Sr3Al2In4 (C2/m) was studied in PET-OMat-S (machine-learned potential), where its softest optical mode frequency at q = 0 (negative if unstable) equals 35.10 cm⁻¹.

Sb4N6Se (Pnnm) was studied in r2SCAN+D4, where its effective mass of electrons equals 0.31 m_0.

CsNaZnBr4 (P21/m) was studied in r2SCAN+rVV10, where its electric field gradient (EFG) V_zz at cesium nuclei equals -4.12 ×10²¹ V/m², its EFG asymmetry parameter η at the Cs site equals 0.75, its Cs NQCC (absolute value) equals 0.342 MHz, its highest nuclear quadrupole resonance frequency of cesium equals 0.069 MHz, its electric field gradient (EFG) V_zz at sodium nuclei equals -0.63 ×10²¹ V/m² and its EFG asymmetry parameter η at the Na site equals 0.22.

Within r2SCAN+rVV10, Fr3P (P63/mmc) is found to have an electronic density of states at the Fermi level N(E_F) of 0.15 per eV per atom.

Within PET-OMat-S (machine-learned potential), CuRuLaB2 (I-4m2) is found to have a softest optical mode frequency at q = 0 (negative if unstable) of 102.1 cm⁻¹.

Within r2SCAN+rVV10, C8H9NS (P21/c) is found to have a splitting of the top two valence bands of 0.00 eV.

Within PBEsol+DMFT, a sheet of Cu2CrS4 (I-42m) (1 layer) is found to have a largest local d moment surviving at long times in the paramagnet of 0.063 Bohr magnetons and a largest instantaneous d-shell magnetic moment of 1.844 Bohr magnetons.

Within HSE06, a vacancy on the Si sublattice (V(Si)) in stillwellite-type LaSiBO5 (P31) is found to have a transition level ε(2+/0) measured from the VBM of 1.38 eV, a transition level ε(2+/0) measured down from the CBM of 5.79 eV, a transition level ε(0/−) measured from the VBM of 2.29 eV and a transition level ε(0/−) measured down from the CBM of 4.89 eV.

ordered SnSe0.5S1.5 (Pm) was studied in HSE06 + spin-orbit coupling, where its 900 K thermoelectric power (TEP) without doping equals -456 μV/K.

Within r²SCAN, RhY2Si2 (C2/m) is found to have an rms vibrational amplitude of Y in the a direction at 298 K of 0.073 angstrom, a u_rms(Y) along b at 298 K of 0.074 angstrom, a u_rms of Y along c at 298 K of 0.072 angstrom, an rms vibrational amplitude of Rh in the a direction at 298 K of 0.069 angstrom, a u_rms(Rh) along b at 298 K of 0.066 angstrom and a u_rms of Rh along c at 298 K of 0.071 angstrom.

Within r2SCAN+rVV10, C12H12CoS (C2) is found to have an E_hull of 180 meV/atom, a cohesive energy per atom of 4.95 eV per atom and a crystal density of 1.65 g/cc.

NaAuF4 (I4/mcm) was studied in r²SCAN, where its high-frequency dielectric constant equals 2.48, its ionic dielectric constant equals 2.41, its n equals 1.57, its optical birefringence equals 0.046, its sub-gap reflectivity R equals 0.050 and its α_e equals 6.48 Å³ per formula unit.

Sn-site Sb (Sb(Sn)) in SnZn2SiP4 (I-4) was studied in r2SCAN with HSE06 band edges, where its 0–0 transition energy for hole capture starting from charge state 0 equals 1.40 eV, its reorganisation energy λ for hole capture by a centre of charge 0 equals 0.23 eV, its mean phonon energy E_ph for capture of a hole by the 0 charge state equals 36 meV, its lower-bound Huang-Rhys factor for capture of a hole by the defect with charge 0 equals 6.4, its classical energy barrier for hole capture by multiphonon emission at charge 0 equals 1.50 eV and its E_em (radiative h⁺ capture, initial charge 0) equals 1.17 eV.

pyrochlore Hg2Cu2SF6 was studied in r²SCAN, where its imaginary dielectric function ε_2 (interband only) at 0.5 eV equals 7.4, its imaginary dielectric function ε_2 (interband only) at 0.75 eV equals 1.2, its imaginary dielectric function ε_2 (interband only) at 1 eV equals 0.14, its imaginary dielectric function ε_2 (interband only) at 1.25 eV equals 0.04, its imaginary dielectric function ε_2 (interband only) at 1.5 eV equals 0.04 and its imaginary dielectric function ε_2 (interband only) at 2 eV equals 0.83.

Sn3MnK2O8 (R3m) was studied in r2SCAN+U, where its E_hull equals 29 meV/atom, its crystal density equals 4.48 g/cc and its SOC-corrected formation energy equals -1.938 eV per atom.

Within r²SCAN, NiCoSi4 (Pmmn) is found to have an a-axis lattice constant of 3.762 angstrom, a length of lattice vector b of 5.336 angstrom and a c lattice constant of 7.549 angstrom.

Within LDA, SO3 (sulfur trioxide) (P21/c) is found to have an effective mass of electrons of 0.77 m_0.

Zr3PdPt2ZnGa2 (Amm2) was studied in r²SCAN, where its resistivity–mean free path product along the worst axis equals 155 ×10⁻¹⁶ Ω m².

Within r2SCAN with HSE06 band edges, a vacancy on the Ba sublattice (V(Ba)) in BiBaSbO6 (P-31c) (in equilibrium with the phases into which the crystal would decompose) is found to have a formation energy with the Fermi level at midgap of 5.04 eV.

Al4Fe (C2/c) was studied in r²SCAN, where its mean atomic volume equals 17.0 Å3/atom.

Ni9Zr2La (R-3m) was studied in r²SCAN, where its E_form equals -0.34 eV per atom.

Ag3NbSe2S2 (Cmm2) was studied in r²SCAN, where its index of refraction for a-polarized light equals 2.272, its refractive index for light polarized along the b axis equals 2.295 and its refractive index for light polarized along the c axis equals 2.269.

InGa4AlN6 (P3) (-1.5% uniaxial strain along [0001]) was studied in PET-OMAD-S (machine-learned potential), where its mean atomic volume equals 11.7 Å3/atom.

Within r2SCAN with HSE06 band edges, a vacancy on the Zn sublattice (V(Zn)) in ZnAl2S4 (zinc thioaluminate) (Fd-3m) (in the growth that favours it most) is found to have a formation energy with the Fermi level at midgap of 0.56 eV.